First-principles data

[PET-OMat-S (machine-learned potential)] Mo3AlC2 (P63/mmc): unit-cell volume = 149.0 Å³, number of formula units Z = 2
[r2SCAN meta-GGA] Nb4CoGe (P4/mcc): unit cell volume = 195.8 Å³, number of formula units Z = 2, volume per atom = 16.32 Å³
[DFT (PBE)] rhombohedral Na3Ag3As2 (R-3m): unit cell volume (hexagonal axes, Z = 3) = 573.8 Å³, volume per atom = 23.91 Å³
[SevenNet-l3i5 (machine-learned potential)] trigonal CoCu (P-3m1): unit-cell volume (4 atoms) = 45.85 Å³
[r2SCAN meta-GGA] tetragonal RbLiZnTe2 (I-4m2): cell volume V = 298.4 Å³, number of formula units Z = 2
[r2SCAN+D4] hexagonal TiS2 (P63mc): unit cell volume (Z = 2) = 119.1 Å³
[r2SCAN+D3(BJ)-ATM] monoclinic Zr3S3Se2Te (Cm): volume of the conventional unit cell = 462.3 Å³, number of atoms in the cell = 18
[r2SCAN+rVV10] tetragonal TaP (I41md): unit cell volume (Z = 4) = 125.1 Å³
[SevenNet-l3i5 (machine-learned potential)] tetragonal NaBiS2 (I41/amd): cell volume V = 384.1 Å³, number of atoms in the cell = 16
[r2SCAN+rVV10] hexagonal NbCo2As3 (P-6m2): cell volume = 88.32 Å³, number of atoms in the cell = 6
[DFT-LDA] monoclinic CdGeI4 (Pm): conventional cell volume = 597.6 Å³, number of atoms in the cell = 18
[HSE06 hybrid DFT] orthorhombic TaO2F (Pmma): conventional cell volume = 119.4 Å³, number of formula units Z = 2
[r2SCAN+rVV10] tetragonal Na3LaBi2 (I-42d): unit cell volume (24 atoms) = 857.8 Å³
[HSE12] triclinic Au5Sn (P-1): unit cell volume (6 atoms) = 110.4 Å³, volume per atom = 18.39 Å³
[SevenNet-0 (machine-learned potential)] elpasolite Cs2NaYbCl6: cell volume V = 1307 Å³, number of formula units Z = 4, volume per atom = 32.68 Å³
[r2SCAN meta-GGA] orthorhombic NiRh2Sb3Te3 (Pmn21): cell volume (Z = 2) = 411.5 Å³, volume per atom = 22.86 Å³